Q: What does r2SCAN give for orthorhombic Y₂CoRhZn in Imm2?
A: The energy above the hull (EAH) is 54 meV atom⁻¹, the energy of cohesion is 4.46 eV per atom, the DOS at the Fermi level is 0.48 per eV per atom, the bare linear specific-heat coefficient γ_b is 5.65 mJ/(mol K²) and the density ρ is 6.99 g/cm^3.

Task: estimate the PBEsol+DMFT result for tetragonal NbNi₂Si₂ in I4/mmm.
Answer: γ_el 5.785 mJ/(mol K²)

Task: estimate the r2SCAN result for trigonal Ba₃Ga₂NbO₉ in P3̄m1.
Answer: energy above the hull (EAH) 68 meV atom⁻¹, energy of cohesion 5.59 eV per atom, DOS at the Fermi level 0.21 per eV per atom, bare linear specific-heat coefficient γ_b 7.5 mJ/(mol K²) and density ρ 6.69 g/cm^3

Q: What does r2SCAN+rVV10 give for trigonal ZnGeSe₂ in P3m1?
A: The phonon contribution to the entropy (T = 50 K) is 22.0 J/(mol K), the phonon contribution to the entropy (T = 100 K) is 60.8 J/(mol K), the phonon contribution to the entropy (T = 200 K) is 118.4 J/(mol K), the phonon contribution to the entropy (T = 298 K) is 156.0 J/(mol K), the phonon contribution to the entropy (T = 600 K) is 224.0 J/(mol K) and the phonon contribution to the entropy (T = 1000 K) is 274.8 J/(mol K).

Task: estimate the PBEsol+DMFT result for Ba2Cu3S5 in Cmmm (+3% biaxial strain in the (001) plane, other dimensions held).
Answer: γ_el 10.07 mJ/(mol K²)

Task: estimate the r2SCAN result for tetragonal VCrIr₂ in P4/mmm.
Answer: energy above the hull (EAH) 18 meV atom⁻¹, energy of cohesion 6.01 eV per atom, DOS at the Fermi level 0.62 per eV per atom, bare linear specific-heat coefficient γ_b 5.80 mJ/(mol K²), density ρ 14.86 g/cm^3 and ΔE_f with SOC -0.410 eV per atom

Q: What does r2SCAN give for monoclinic K₃Li₂F₇ in P2/m?
A: The energy above the hull (EAH) is 41 meV atom⁻¹, the energy of cohesion is 3.52 eV per atom, the DOS at the Fermi level is 0.39 per eV per atom, the bare linear specific-heat coefficient γ_b is 10.9 mJ/(mol K²) and the density ρ is 2.68 g/cm^3.

Q: What does r2SCAN give for HfZr2Rh5 in Pbam?
A: The energy above the hull (EAH) is 0.0 meV atom⁻¹, the energy of cohesion is 6.52 eV per atom, the DOS at the Fermi level is 0.39 per eV per atom, the bare linear specific-heat coefficient γ_b is 7.36 mJ/(mol K²), the density ρ is 11.14 g/cm^3 and the ΔE_f with SOC is -0.901 eV per atom.

Task: estimate the r2SCAN result for orthorhombic Zr₄BN in Imma.
Answer: energy above the hull (EAH) 51 meV atom⁻¹, energy of cohesion 6.53 eV per atom, DOS at the Fermi level 0.34 per eV per atom, bare linear specific-heat coefficient γ_b 4.74 mJ/(mol K²) and density ρ 6.12 g/cm^3

Task: estimate the PBEsol+DMFT result for cubic TiTaW₂ (110) in F4̄3m (thickness t = 4.5 Å).
Answer: γ_el 14.180 mJ/(mol K²)

Task: estimate the r2SCAN+rVV10 result for monoclinic K₃Ce₂ThSe₆ in C2/m.
Answer: energy above the hull (EAH) 18 meV atom⁻¹, energy of cohesion 4.78 eV per atom, DOS at the Fermi level 0.68 per eV per atom, bare linear specific-heat coefficient γ_b 19.2 mJ/(mol K²), density ρ 4.96 g/cm^3 and ΔE_f with SOC -1.943 eV per atom

Task: estimate the self-consistent phonons (a learned potential corrected by r2SCAN, on DFT's structure as the potential relaxed it when warm) result for rhombohedral MgSn(CO₃)₂ in R3̄ (temperature: 300).
Answer: vibrational free energy F_vib at T = 300 K (SCPH, r²SCAN-corrected ML potential) 71.3 meV atom⁻¹, vibrational entropy at 300 K from SCPH with an r2SCAN-corrected machine-learning potential 187 J/(mol K), temperature above which the structure is dynamically stable by SCPH with a machine-learning potential corrected to r2SCAN 0.0 K and anharmonicity measure σ^A at 300 K without zero-point motion (SCPH, r2SCAN-corrected potential) 0.25